DFT results

Compound & Symmetry & System & Method & Result \\
\hline
SiSeS & Ima2, no. 46 & at 300 K & r²SCAN+rVV10 & median speed of the phonons responsible for heat conduction along the easiest heat-flow direction 4.3 km s⁻¹; median relaxation time of heat-carrying phonons along the highest-κ direction 4.8 ps \\
CoRu$_3$ & Pmmn, no. 59 & - & r2SCAN meta-GGA & EFG V$_{zz}$ (Co) -0.74 ×10²¹ V/m²; EFG asymmetry parameter η at the Co site 0.11; magnitude of e²qQ/h at the Co site 7.48 MHz; highest NQR transition frequency for Co 1.60 MHz \\
W$_3$Se$_2$S$_4$ & P$\bar{6}$m2, no. 187 & - & r²SCAN+rVV10 & energy above the ground-state hull 20 meV atom⁻¹; cohesive energy 5.56 eV/atom; ρ 7.93 g/cm3; energy of formation including the spin-orbit interaction -0.771 eV/atom \\
Cs2PbAt2Cl2 & I4/mmm & - & r²SCAN+rVV10 & m$_e$* 0.41 mₑ \\